First-principles data

With PBEsol+DMFT, we obtain for VPd2Ge (I4/mmm) (remark: not the ground state) a computed energy gap of 0.00 eV.

With r2SCAN meta-GGA, we obtain for YMoBO6 (P2_1, monoclinic) a volume of 11.7 Å³ per atom.

With r2SCAN meta-GGA, we obtain for filled skutterudite LaCo4P12 a volume of 14.0 Å³ per atom.

With r2SCAN meta-GGA, we obtain for BiCdO3 (R3, rhombohedral) a heat of formation of -1.17 eV atom⁻¹.

With r2SCAN+rVV10 shifted to the HSE06 gap, we obtain for RbAs2Cl8 (C2/m, monoclinic) a refractive index n (λ → ∞) of 2.36, an ion-clamped dielectric constant of 5.55, a Δn (long-wavelength limit) of 1.440, a double refraction for 589 nm light of 1.846, a direct absorption onset at α = 1 μm⁻¹ of 1.15 eV and a computed absorption onset energy minus bandgap of 0.04 eV.

With r2SCAN with HSE06 band edges, we obtain for H at an interstitial site (H_i) in AgMoO2(PO4) (P2_1/c, monoclinic) (remark: further charges may be stable) a (0/+) charge transition level above the VBM of 2.00 eV and a (0/+) charge transition level below the CBM of 1.35 eV.

With r2SCAN+rVV10, we obtain for C2/c Y2SiO5(11-1) deposited on Pnma BaSi2O5(100) a work of separation per unit area of 0.972 J/m², a shortest nearest-neighbor distance across the interface of 2.35 angstrom and a dipole-induced potential shift at the interface of 1.82 eV.

Calculations on an isolated Zr solute atom in B2 ruthenium aluminide with r2SCAN meta-GGA (remark: it replaces Al) yield a solution enthalpy at the solid solubility limit of 0.13 eV, a ΔV of 8.7 Å³ per solute atom and a vacancy–solute binding energy at the most strongly binding neighbor site of 0.08 eV.